Simulation summary

crystal	symmetry	case	theory	remark	result
Co2NpBr8	C2/m, #12	-	HSE06	-	max abs(m) in Np atomic spheres 3.00 Bohr magnetons; max abs(m) in Co atomic spheres 2.57 Bohr magnetons
Ir6InB5	C2/m	-	r²SCAN	-	average interband ε₂ between 800 and 2500 nm 31
La2RhPd3Si4	P-4m2	-	r²SCAN	-	N(EF) 0.52 per eV per atom
Zn3Ga8	Pm-3m, #221	-	r²SCAN	-	Vzz(Zn) 0.77 ×10²¹ V/m²; EFG asymmetry (Zn) 0.01; unsigned quadrupole coupling constant (QCC) of Zn 2.28 MHz; Zn NQR frequency ν_NQR (highest line) 0.683 MHz; Vzz(Ga) 2.31 ×10²¹ V/m²; EFG asymmetry (Ga) 0.00
C10H8Cl2N2OSV	P-1, #2	-	HSE06	-	max abs(m) in V atomic spheres 0.67 Bohr magnetons; max abs(m) in O atomic spheres 0.11 Bohr magnetons
a-Si-Zr-Mg-O-N (cation ratio Si:Zr:Mg = 57:22:21, N/(N+O) = 0.05)	-	-	r2SCAN+rVV10	a learned potential made the glass	specific heat capacity in the harmonic approximation at 500 K 0.818 kJ/(kg K); specific heat capacity in the harmonic approximation at 600 K 0.863 kJ/(kg K)
Cs2PdF3Br	Amm2, #38	-	HSE12s	-	theoretical minimum direct band gap 3.781 eV
Ba3TbInS6	R-3c, #167	-	r2SCAN+rVV10	-	In–S nearest-neighbor distance 2.63 Å; Tb–S nearest-neighbor distance 2.77 Å; Ba–S nearest-neighbor distance 3.16 Å
Sr3(AsO4)2	R-3m, #166	hole carriers	r2SCAN + SOC	-	Seebeck coefficient α for a doping density of 1e+18/cm³ at room temperature 718 μV/K; Seebeck coefficient α for a doping density of 1e+19/cm³ at room temperature 520 μV/K; Seebeck coefficient α for a doping density of 1e+20/cm³ at room temperature 325 μV/K; Seebeck coefficient α for a doping density of 1e+21/cm³ at room temperature 151 μV/K
brenkite (Ca2(CO3)F2)	-	hole carriers	HSE06 + SOC	The holes are so heavy that they may hop rather than move in bands, which the calculation assumes	Seebeck coefficient α for a doping density of 1e+18/cm³ at room temperature 854 μV/K; Seebeck coefficient α for a doping density of 1e+19/cm³ at room temperature 655 μV/K; Seebeck coefficient α for a doping density of 1e+20/cm³ at room temperature 457 μV/K; Seebeck coefficient α for a doping density of 1e+21/cm³ at room temperature 258 μV/K
PbS	Pnma	at 300 K	r2SCAN+rVV10	-	median group speed of heat-carrying modes in the direction of poorest heat conduction 0.82 km s⁻¹; τ_median of heat carriers along the axis of smallest κ 9.8 ps
cubic C (100)/orthorhombic GdAlO3 (100) stack	-	-	r2SCAN+rVV10 with HSE06 band edges	4f levels left out	band offset VBM(C) − VBM(GdAlO3) 3.49 eV; band offset CBM(C) − CBM(GdAlO3) 1.96 eV
AgBSe2	Cm, #8	-	HSE06	-	theoretical VBM–CBM gap 1.87 eV
CeZnAsN	P4/nmm	-	r2SCAN+rVV10	-	average volume per atom 17.6 Å³ per atom
ordered Hg0.25Zn0.75Se	Pmn21, #31	-	r2SCAN+rVV10	-	energy above the convex hull 15 meV/atom; energy of cohesion 2.74 eV/atom; mass density 6.19 g/cm3; formation energy with SOC -0.672 eV/atom
La4GaTeS2	P2/m, #10	-	r2SCAN+rVV10	-	number of electrons in occupied 3p states per S atom 4.5; barycentre of the filled part of the S 3p band referenced to the Fermi energy -4.41 eV
Ba6Sc2Ga4O15	P2/c, #13	-	r²SCAN	-	average QTAIM charge of Ba 1.57 e; average QTAIM charge of Sc 2.11 e; average QTAIM charge of Ga 1.85 e; average QTAIM charge of O -1.40 e
V12CrSn3	Pmmm, #47	-	r²SCAN	-	largest spin magnetic moment in an atom-centered sphere 1.82 Bohr magnetons
cubic CoSi (110)/cubic Ni3Ge (110) interface	-	-	r2SCAN+rVV10	-	ideal work of separation (W_sep) 4.39 J/m²; shortest film–substrate distance 2.22 Å; CPD 0.66 eV
hexagonal GdInO3	-	-	r²SCAN	-	net magnetization 0.38 T
Ti4Fe3Co2	P-3m1, #164	-	r²SCAN	-	theoretical VBM–CBM gap 0.00 eV
triclinic WO3	P-1, #2	hole carriers	HSE06 + SOC	-	(PF/τ)_max (300 K) 19 ×10¹⁰ W/(m K² s); (PF/τ)_max (600 K) 48 ×10¹⁰ W/(m K² s); (PF/τ)_max (900 K) 64 ×10¹⁰ W/(m K² s)
YAu2Zn4	Cmmm	-	r²SCAN	-	mean Bader atomic volume of yttrium 15.4 Å3; mean Bader atomic volume of gold 25.4 Å3; mean Bader atomic volume of zinc 14.6 Å3
Li4Sm3YSe8	R-3m	-	r²SCAN	-	energy above the convex hull 1 meV/atom; mass density 5.19 g/cm3
BiSb3O9	P21/m, #11	-	r2SCAN+rVV10	-	average volume per atom 12.6 Å³ per atom
NaSr3Cl7	Cmcm	-	r2SCAN+rVV10 shifted to the HSE06 gap	-	refractive index along the a axis at 589 nm 1.66; nb(589 nm) 1.67; c-axis refractive index at 589 nm 1.67
InAsO3	R3m, #160	-	r²SCAN	-	frequency of the most intense Raman mode 515 1/cm; percentage of the total Raman spectral area in the strongest line 27; scattering efficiency of the strongest Raman-active phonon 55 ×10⁻⁹ per cm per sr; Raman scattering efficiency integrated over the whole spectrum 200 ×10⁻⁹ per cm per sr; mean optical dielectric constant 3.54
Al2SiO4F2	Pnma, #62	-	r²SCAN	-	number of electrons in occupied 3p states per Al atom 0.6; normalized first moment of the occupied Al 3p projected density of states about the VBM -4.55 eV; number of electrons in occupied 3p states per Si atom 0.9; normalized first moment of the occupied Si 3p projected density of states about the VBM -4.42 eV; number of electrons in occupied 2p states per O atom 5.2; normalized first moment of the occupied O 2p projected density of states about the VBM -2.77 eV
Y6Sb5Te	C2/m, #12	-	r2SCAN+rVV10	-	interband part of Im ε(ω) at a photon energy of 0.5 eV 0.24; interband part of Im ε(ω) at a photon energy of 0.75 eV 0.09; interband part of Im ε(ω) at a photon energy of 1 eV 1.4; interband part of Im ε(ω) at a photon energy of 1.25 eV 5.8; interband part of Im ε(ω) at a photon energy of 1.5 eV 7.6; interband part of Im ε(ω) at a photon energy of 2 eV 11
P11I3	Cm, #8	-	r2SCAN+rVV10	-	energy above the convex hull 62 meV/atom; energy of cohesion 3.06 eV/atom; mass density 3.27 g/cm3; formation energy with SOC 0.042 eV/atom
polar orthorhombic ZrO2 (100)/tetragonal CaO2 (001) interface	-	-	r2SCAN+rVV10	-	ideal work of separation (W_sep) 0.80 J/m²; shortest film–substrate distance 2.15 Å; interface dipole Δ 1.30 eV
InP5	Pmc21, #26	-	r2SCAN + SOC	The undoped crystal's own electrons and holes change the coefficient by 10 μV/K or more up to 10¹⁸ per cm³ at 600 K and up to 10¹⁹ at 900 K, and the second set's often at heavier doping and lower temperature too. Those values hang on the gap, and on giving electrons and holes the same relaxation time. r2SCAN usually makes a gap too narrow. HSE06 gives these bands a gap of 0.90 eV	relaxation-time-normalized electrical conductivity of the undoped crystal parallel to the a axis at room temperature 9.3e-06 ×10¹⁸ per Ω m s; relaxation-time-normalized electrical conductivity of the undoped crystal parallel to the a axis at 600 K 0.011 ×10¹⁸ per Ω m s; relaxation-time-normalized electrical conductivity of the undoped crystal parallel to the a axis at 900 K 0.14 ×10¹⁸ per Ω m s; σbb/τ at zero doping and T = 300 K 1.2e-05 ×10¹⁸ per Ω m s; σbb/τ at zero doping and T = 600 K 0.016 ×10¹⁸ per Ω m s; σbb/τ at zero doping and T = 900 K 0.22 ×10¹⁸ per Ω m s